DFT results

* orthorhombic CsAgSe in No. 63: r2SCAN+rVV10 electrons per atom (filled shells, Cs 5p) 6.0, band centre from the valence band top (filled shells, Cs 5p) -8.35 eV, electrons per atom (filled shells, Ag 4d) 9.8, band centre from the valence band top (filled shells, Ag 4d) -3.77 eV, electrons per atom (filled shells, Se 4p) 5.1, band centre from the valence band top (filled shells, Se 4p) -1.47 eV
* FeBON in Pmc21: r²SCAN electrons per atom (filled shells, Fe 3d) 6.3, electrons per atom (filled shells, B 2p) 1.2, electrons per atom (filled shells, O 2p) 4.9
* ScZnGe in Pnma: r²SCAN electrons per atom (filled shells, Sc 3d) 2.0, band centre from the Fermi level (filled shells, Sc 3d) -2.05 eV, electrons per atom (filled shells, Zn 3d) 9.9, band centre from the Fermi level (filled shells, Zn 3d) -8.00 eV, electrons per atom (filled shells, Ge 4s) 1.5, band centre from the Fermi level (filled shells, Ge 4s) -9.42 eV
* MnPd8Ga2 in C2/m: r²SCAN electrons per atom (filled shells, Ga 4p) 2.0, band centre from the Fermi level (filled shells, Ga 4p) -3.95 eV